First-principles data

Formula	Symmetry	System	Theory	Isomer shift (IS) at the Sn site relative to CaSnO3 or SnO2 [mm/s]	Mössbauer quadrupole splitting of tin [mm/s]	Electric field gradient V_zz at Sn [×10²¹ V/m²]	EFG asymmetry (Sn)
Mn2Rh5SnB2 (manganese rhodium tin boride)	P4/mbm	119Sn Mössbauer resonance	r²SCAN	1.38	-1.00	12.1	0.00